First-principles data

With r2SCAN+rVV10, we obtain for cubic Tl6CdI2Br6 (space group Fm-3m) an energy above hull of 73 meV/atom, a cohesive energy of 2.66 eV/atom, a density of 5.78 g/cm³ and a formation energy with spin-orbit coupling of -0.780 eV/atom.

Calculations on monoclinic C8H8F4I2N2 (space group P21/c) with r2SCAN+rVV10 yield an energy above hull of 365 meV/atom, a cohesive energy of 4.37 eV/atom, a density of 2.52 g/cm³ and a formation energy with spin-orbit coupling of -0.353 eV/atom.

Calculations on monoclinic Bi2WO4(TeO3)2 (space group C2/c) with r2SCAN+rVV10 yield an energy above hull of 0.0 meV/atom, a cohesive energy of 4.73 eV/atom, a density of 7.93 g/cm³ and a formation energy with spin-orbit coupling of -1.519 eV/atom.

Calculations on orthorhombic CdC10N2H8Br2 (space group Cmmm) with r2SCAN+rVV10 yield an energy above hull of 193 meV/atom, a cohesive energy of 4.90 eV/atom and a density of 2.53 g/cm³.

Calculations on trigonal Li2Ta2O3F6 (space group P3121) with DFT (r2SCAN) yield an energy above hull of 0.0 meV/atom, a cohesive energy of 5.87 eV/atom, a density of 4.70 g/cm³ and a formation energy with spin-orbit coupling of -3.335 eV/atom.

Calculations on cubic Ba2GdRuO6 (space group Fm-3m) with DFT (r2SCAN) yield an energy above hull of 0.0 meV/atom, a cohesive energy of 5.85 eV/atom and a density of 7.02 g/cm³.

With DFT (r2SCAN), we obtain for orthorhombic ZnSbF7 (space group Imma) an energy above hull of 3 meV/atom, a cohesive energy of 3.64 eV/atom, a density of 3.74 g/cm³ and a formation energy with spin-orbit coupling of -2.504 eV/atom.

Calculations on tetragonal Cs3Re2OCl10 (space group I4/mmm) with r2SCAN+rVV10 yield an energy above hull of 45 meV/atom, a cohesive energy of 3.76 eV/atom, a density of 4.02 g/cm³ and a formation energy with spin-orbit coupling of -1.612 eV/atom.

Calculations on orthorhombic Cs5BiH2 (space group Cmcm) with r2SCAN+rVV10 yield an energy above hull of 43 meV/atom, a cohesive energy of 1.76 eV/atom, a density of 4.14 g/cm³ and a formation energy with spin-orbit coupling of -0.375 eV/atom.

With DFT (r2SCAN), we obtain for rhombohedral K3MnRh3S8 (space group R-3m) an energy above hull of 9 meV/atom, a cohesive energy of 3.98 eV/atom and a density of 3.87 g/cm³.

With r2SCAN+U, we obtain for cubic Sr2MnSnO6 (space group Fm-3m) an energy above hull of 41 meV/atom, a density of 6.10 g/cm³ and a formation energy with spin-orbit coupling of -2.517 eV/atom.

Calculations on monoclinic ZnMo2O7 (space group P21) with DFT (r2SCAN) yield an energy above hull of 70 meV/atom, a cohesive energy of 5.21 eV/atom and a density of 4.09 g/cm³.